DFT results

| Crystal | Symmetry | Functional | Result |
|---|---|---|---|
| LiPbI3 (lithium lead triiodide) | Pm-3m | PBEsol | cell volume V 240.1 Å³; number of atoms in the cell 5; volume per atom 48.02 Å³ |
| BiAlS3 | Pnma | r2SCAN | cell volume V (Z = 4) 429.6 Å³ |
| PbSnTe2 | R-3m | r2SCAN | cell volume V (hexagonal axes, Z = 3) 404.3 Å³; volume per atom 33.69 Å³ |
| Mn3Co6Ge2P | Cmcm | r2SCAN | cell volume V (48 atoms) 550.6 Å³ |
| BaAl4 | I4/mmm | SevenNet-l3i5 (machine-learned potential) | cell volume V 237.8 Å³; number of formula units Z 2 |
| TiNb2Te2Se4 | Cm | r2SCAN+rVV10 | cell volume V (18 atoms) 434.9 Å³ |
| ZrNb2TiSi4 | Pmm2 | PBEsol | cell volume V (8 atoms) 125.1 Å³; volume per atom 15.64 Å³ |
| Cd2SnPbPSb3 | P1 | PBEsol | cell volume V 259.3 Å³; number of formula units Z 1; volume per atom 32.41 Å³ |
| ZrNi4Cu | F-43m | r2SCAN | cell volume V 296.0 Å³; number of formula units Z 4 |
| rock-salt tantalum(IV) carbide | Fm-3m | LDA | cell volume V 85.98 Å³; number of formula units Z 4 |
| Zr4CuGe | P4/mcc | r2SCAN | cell volume V (Z = 2) 236.2 Å³ |
| La6Ir3Te | P21/m | r2SCAN+rVV10 | cell volume V 605.4 Å³; number of formula units Z 2 |
| Mg3Hg5Se2Te6 | R3m | LDA | cell volume V (hexagonal axes) 1506 Å³; number of atoms in the cell 48 |
| Na6H5Cl | C2/m | r2SCAN | cell volume V (Z = 2) 374.2 Å³ |
| Zr4Ta2N3 | P4mm | r2SCAN | cell volume V (Z = 1) 132.4 Å³; volume per atom 14.71 Å³ |
| Rb5AuBi2 | R-3m | r2SCAN+rVV10 | cell volume V (hexagonal axes, Z = 3) 999.1 Å³ |
| LaYGa2O6 | Pmn21 | r2SCAN | cell volume V (20 atoms) 229.0 Å³ |
| TlIn2NpCl6 | C2/m | r2SCAN+rVV10 | cell volume V 661.6 Å³; number of atoms in the cell 20; volume per atom 33.08 Å³ |
| NaPbSeCl | R3m | PET-OMat-S (machine-learned potential) | cell volume V (hexagonal axes, 12 atoms) 341.0 Å³ |
| Al3AsTe3 | Cm | r2SCAN+rVV10 | cell volume V (Z = 2) 401.2 Å³; volume per atom 28.66 Å³ |
| CdZnSSe | P3m1 | Stillinger-Weber (force field) | cell volume V 284.0 Å³; number of atoms in the cell 12 |
| MgZrAuZn | F-43m | PBEsol+SOC | cell volume V (Z = 4) 282.8 Å³ |
| Sn2AsSe | R-3m | r2SCAN | cell volume V (hexagonal axes, Z = 3) 302.6 Å³ |
| rock-salt CaO | Fm-3m | HSE06 | cell volume V (8 atoms) 110.5 Å³ |
| InGa3AlPAs4 | Cm | r2SCAN | cell volume V (20 atoms) 466.2 Å³ |
| AgHg2GaTe4 | I-42m | r2SCAN | cell volume V (Z = 2) 528.8 Å³ |
| GeMoO2 | R-3m | vdW-DF-cx | cell volume V (hexagonal axes, 12 atoms) 141.0 Å³ |
| Zr6N5 | C2/m | PBEsol | cell volume V 284.2 Å³; number of formula units Z 2 |
| SrPb4Se5 | P4/mmm | r2SCAN+rVV10 | cell volume V (20 atoms) 584.8 Å³ |
| Ta2CP | P63/mmc | r2SCAN | cell volume V (Z = 2) 107.8 Å³ |
| TlYSi2O6 | C2/c | r2SCAN | cell volume V 543.6 Å³; number of formula units Z 4 |
| Mn2Fe6O11 | P1 | r2SCAN+rVV10 | cell volume V (19 atoms) 196.3 Å³ |